Simulation summary

With r²SCAN50, we obtain for SbCrF₆ (R3̄, No. 148) a unit cell volume (hexagonal axes) of 369.4 Å³, a number of atoms in the cell of 24 and a volume per atom of 15.39 Å³.
Calculations on LaBi₃O₆ (P2₁, No. 4) with r²SCAN+rVV10 yield a unit cell volume of 331.8 Å³, a number of atoms in the cell of 20 and a volume per atom of 16.59 Å³.
Calculations on Rb₃KHg₂Pb₂ (Pm, No. 6) with DFT (r2SCAN) yield a unit cell volume of 335.9 Å³ and a number of formula units Z of 1.
With DFT (PBEsol), we obtain for Sc2Rh3Ga (P-3m1) a unit cell volume of 180.9 Å³ and a number of formula units Z of 2.